First-principles data

A V_{K} center in KZn2(BO3)Cl2 (R32) (at the allowed chemical potentials that minimize its formation energy) was studied in r²SCAN with HSE06 band edges, where its formation energy (charge +1, Fermi level at VBM) equals 1.88 eV, its formation energy (charge 0, Fermi level at VBM) equals 2.00 eV and its formation energy (charge -1, Fermi level at VBM) equals 3.20 eV.

Within DFT (r2SCAN), ThSi2-type YSi2 (I41/amd) is found to have an electronic DOS at the Fermi energy of 0.41 per eV per atom.

Y2PtIn8 (P4/mmm) was studied in DFT (r2SCAN), where its Y 4d electron count per atom (filled states) equals 2.4, its E_F-referenced center of mass of the occupied Y 4d partial DOS equals -2.41 eV, its Pt 5d electron count per atom (filled states) equals 9.0, its E_F-referenced center of mass of the occupied Pt 5d partial DOS equals -3.94 eV, its In 5s electron count per atom (filled states) equals 1.1 and its E_F-referenced center of mass of the occupied In 5s partial DOS equals -5.82 eV.

Mn2PtNi9 (P-3m1) was studied in MACE-MPA-0 (machine-learned potential), where its cell volume per atom equals 12 Å³/atom.

Within DFT-PBEsol, MoPt3Ni (C2/c) is found to have a cell volume per atom of 14 Å³/atom.

TaWMo4RhIr (Pmm2) was studied in DFT-PBEsol, where its E_f equals -0.1 eV atom⁻¹.

BaSrMg2Si2 (P4mm) (600 K) was studied in DFT (r2SCAN) (remark: metallic, and in good metals electrons carry most of the heat; the lattice part leaves out scattering by electrons, so may be too high), where its lattice contribution to the thermal conductivity parallel to a equals 2.0 W/(m·K), its κ_L along b equals 2.0 W/(m·K) and its κ_ph ∥ c equals 1.2 W/(m·K).

In3Ga2 (C2/c) was studied in DFT (r2SCAN), where its E_f equals 0.0 eV atom⁻¹.

The (001) surface of Hf2Au (I4/mmm) (ending in half a plane of Au over Hf) was studied in DFT (r2SCAN), where its Au surface-atom displacement along the outward normal, referenced to the slab center equals -0.21 Å.

The (110) facet of Ca4AsNSe (I4mm) (terminated by half a layer of Ca over Ca2AsNSe, from the bulk band edges) was studied in DFT (r2SCAN), where its surface ionization potential (IP) equals 2.2 eV.

platinum digermanide (Pnnm) (600 K) was studied in DFT (r2SCAN), where its median heat-carrier speed in the least thermally conductive direction equals 1.5 km/s and its τ_median of heat carriers along the axis of smallest κ equals 5.1 ps.

Within DFT (r2SCAN), Y2PdGe (P21/m) is found to have an elastic constant C46 of 1.3 GPa.

Within DFT-PBEsol, La2AsTe (P63/mmc) is found to have a bulk modulus B of 66 GPa.

BeSiAsP (Cc) (300 K) was studied in DFT (r2SCAN), where its cubic-to-harmonic force ratio in percent at classical thermal displacements equals 14, its percentage of the inverse lifetime of heat-carrying phonons due to four-phonon collisions equals 5 and its percentage of lattice thermal conductivity from wave-like tunnelling equals 0.00.

Al2Se3S2 (Cm) was studied in hybrid DFT (HSE06), where its theoretical energy band gap equals 2.7 eV.

Within DFT (r2SCAN), YTa6C3S6 (C2/m) is found to have a plasma energy of 3.80 eV, an RMS Fermi velocity of 6.36 ×10⁵ m/s, a ρλ of 22.9 ×10⁻¹⁶ Ω m², a ħω_p,min of 0.99 eV, a largest principal value of ω_p of 4.61 eV and a ρλ along the most favorable axis of 15.8 ×10⁻¹⁶ Ω m².

Within r²SCAN+rVV10, Cs3Cu2CdBr9 (P-3m1) is found to have a magnetic moment per atom of 0.0 μ_B/atom.

BYF (P4/mmm) (300 K) was studied in DFT (r2SCAN), where its frequency below which phonons contribute 50% of κ_L equals 54 cm-1 and its frequency below which phonons contribute 90% of κ_L equals 217 cm-1.

Within DFT (r2SCAN), Bi2CrS4 (C2/m) is found to have a Cr-site μ_spin magnitude (incl. SOC) of 3.31 μ_B and a total spin magnetic moment with spin-orbit coupling of 3.89 μB per formula unit.

Within rev-vdW-DF2, VMn3Te8 (R-3m) is found to have an a of 7.476 Å, a cell length c of 19.16 Å, a ρ of 6.642 g cm⁻³ and an avg. NN distance r_NN of 2.674 Å.

Al2Ga2PAs3 (Pmm2) was studied in hybrid DFT (HSE06), where its cell volume per atom equals 22 Å³/atom.

Within r²SCAN+U, CuNiF5 (Immm) is found to have a DOS effective mass m_d* of the conduction band of 13 m₀, a N_C (300 K) of 1.2e+21 per cm³, an energy offset of the next same-spin conduction band of 0.05 eV, a m_h* of 6.5 m₀, a hole DOS effective mass of 10 m₀ and an effective DOS N_v (T = 300 K) of 8.2e+20 per cm³.

Y4CuIn (P21/m) was studied in DFT (r2SCAN), where its average QTAIM charge of Y equals 1.22 e, its average QTAIM charge of Cu equals -2.44 e and its average QTAIM charge of In equals -2.43 e.

Within DFT (r2SCAN), HfZrBi (Pnma) is found to have an optical reflectivity R at 450 nm of 46 %, an optical reflectivity R at 550 nm of 50 %, an optical reflectivity R at 633 nm of 50 % and an optical reflectivity R at 650 nm of 51 %.

SrAlGeH (P3m1) (+2% biaxial strain in the (10-10) plane) was studied in DFT-PBEsol, where its theoretical energy band gap equals 0.4 eV.

The (0001) facet of Ca3InN3 (P63/m) (7.5-Å-thick slab) was studied in DFT (r2SCAN), where its surface EA equals 2.9 eV.

Within DFT (r2SCAN), KLiU2S5 (I4/mcm) is found to have a splitting between the top valence band and the next same-spin band of 0.09 eV.

ZnAlPS (R3m) (300 K) was studied in DFT (r2SCAN), where its κ_L along a in a single 100 nm grain equals 11 W/(m·K), its intragrain lattice thermal conductivity along b for a grain size of 100 nm equals 11 W/(m·K) and its grain-interior phonon thermal conductivity parallel to c at 100 nm grain size equals 6.2 W/(m·K).

Within DFT-PBEsol, Na4CsI5 (Immm) is found to have a mean electronic dielectric constant ε_∞ of 3.325 and a long-wavelength refractive index n_∞ averaged over polarisation directions of 1.823.

Within r²SCAN+rVV10, SnSb2Te4 (R-3m) is found to have a η_Q(Sn) of 0.00.

Within r²SCAN+rVV10, C20H12MnN2O4 (C2/c) is found to have a Curie–Weiss temperature of -63 K.

In the lab, Fe3PtN (Pm-3m) shows a saturation moment per atom of 1.55 μB. Fe3PtN (Pm-3m) was studied in DFT (r2SCAN), where its magnetic moment per atom equals 1.7 μ_B/atom.